r²SCAN predicts that Sr3Pd2 (R-3) has an energy above the hull (EAH) of 0.0 meV atom⁻¹, an energy of cohesion of 3.25 eV per atom, a DOS at EF of 0.39 per eV per atom, a band-structure Sommerfeld coefficient γ_band of 4.55 mJ/(mol K²) and a density of 5.08 g/cc. r²SCAN gives Sc3Ir4Ga (Pmmm) an energy above the hull (EAH) of 26 meV atom⁻¹, an energy of cohesion of 6.40 eV per atom, a DOS at EF of 0.13 per eV per atom, a band-structure Sommerfeld coefficient γ_band of 2.40 mJ/(mol K²), a density of 12.79 g/cc and a DFT+SOC formation energy of -0.949 eV per atom. r²SCAN predicts that Ag7In (Fm-3m) has an energy above the hull (EAH) of 0.0 meV atom⁻¹, an energy of cohesion of 2.84 eV per atom, a DOS at EF of 0.21 per eV per atom, a band-structure Sommerfeld coefficient γ_band of 3.92 mJ/(mol K²) and a density of 10.16 g/cc. r²SCAN gives Ba2Pd4In3Bi (P-4m2) an energy above the hull (EAH) of 92 meV atom⁻¹, an energy of cohesion of 3.67 eV per atom, a DOS at EF of 0.42 per eV per atom, a band-structure Sommerfeld coefficient γ_band of 9.8 mJ/(mol K²), a density of 8.27 g/cc and a DFT+SOC formation energy of -0.670 eV per atom. r²SCAN predicts that Ba2Ir2In3Sn (Cm) has an energy above the hull (EAH) of 3 meV atom⁻¹, an energy of cohesion of 4.13 eV per atom, a DOS at EF of 0.45 per eV per atom, a band-structure Sommerfeld coefficient γ_band of 8.48 mJ/(mol K²), a density of 8.80 g/cc and a DFT+SOC formation energy of -0.520 eV per atom. r²SCAN predicts that Ti2PdPtCu2Al2 (P-4m2) has an energy above the hull (EAH) of 3 meV atom⁻¹, an energy of cohesion of 4.93 eV per atom, a DOS at EF of 0.44 per eV per atom, a band-structure Sommerfeld coefficient γ_band of 8.24 mJ/(mol K²), a density of 8.42 g/cc and a DFT+SOC formation energy of -0.664 eV per atom. r²SCAN+rVV10 gives Ca3P (Pnma) an energy above the hull (EAH) of 93 meV atom⁻¹, an energy of cohesion of 3.31 eV per atom, a DOS at EF of 0.27 per eV per atom, a band-structure Sommerfeld coefficient γ_band of 2.56 mJ/(mol K²) and a density of 2.06 g/cc. r²SCAN gives Ru2CuZn9 (P4/mmm) an energy above the hull (EAH) of 34 meV atom⁻¹, an energy of cohesion of 2.60 eV per atom, a DOS at EF of 0.38 per eV per atom, a band-structure Sommerfeld coefficient γ_band of 10.8 mJ/(mol K²) and a density of 8.84 g/cc.